FePtSb6 (C2/m) / r2SCAN+rVV10 / energy spacing of the two uppermost valence bands 0.44 eV
Rb7O2Br3 (I4/mmm) / r2SCAN+rVV10 / energy spacing of the two uppermost valence bands 0.00 eV
C14H15N3O3 (P-1) / r2SCAN+rVV10 / energy spacing of the two uppermost valence bands 0.19 eV
RbHIBr (Pm) / r2SCAN+rVV10 / energy spacing of the two uppermost valence bands 0.02 eV
CaGa2Sb2O7 (R32) / r2SCAN / energy spacing of the two uppermost valence bands 0.26 eV
CsTl2SeF (P21/m) / r2SCAN+rVV10 / energy spacing of the two uppermost valence bands 0.22 eV
NaPr2(SO4)2F3 (C2/c) / r2SCAN / energy spacing of the two uppermost valence bands 0.00 eV
C2H6Cd (P21/c) / r2SCAN+rVV10 / energy spacing of the two uppermost valence bands 0.00 eV